| crystal | method | volume of the unit cell [Å³] | number of formula units Z |
|---|---|---|---|
| orthorhombic AgInSe₂ | r2SCAN+rVV10 | 441.9 | 4 |